crystal & symmetry & method & result \\
\hline
CuAl$_{4}$O$_{8}$H$_{3}$ & P$\bar{6}$m2, no. 187 & DFT (r2SCAN) & formation energy from the elements -2.42 eV per atom \\
Zr10Ga3Bi3 & P-62m & DFT (r2SCAN) & mean Zr Bader volume 18.6 Å^3; mean Ga Bader volume 25.1 Å^3; mean Bi Bader volume 30.4 Å^3 \\
Ag$_{2}$Mn$_{2}$GeS$_{6}$ & C2/m, no. 12 & DFT (r2SCAN) & electron effective mass for density of states calculations 1.3 m_0; conduction band effective density of states N$_{c}$ at room temperature 3.6e+19 cm^-3; CB1–CB2 separation within the CBM spin channel 0.34 eV; hole effective mass 1.0 m_0; hole density-of-states effective mass 2.0 m_0; effective density of states in the valence band at room temperature 7.2e+19 cm^-3 \\
Ca$_{4}$P$_{2}$Te & I$\bar{4}$2d, no. 122 & r²SCAN+rVV10 and r²SCAN & highest longitudinal piezoelectric constant e 0.34 C/m2; largest longitudinal piezoelectric charge coefficient 7.0 pC/N; largest piezoelectric shear constant d 13.0 pC/N; magnitude of d$_{h}$ 0.0 pC/N; maximum longitudinal piezoelectric voltage coefficient 43.0 mV m/N; maximum piezoelectric coupling k² for the thickness mode 0.9 % \\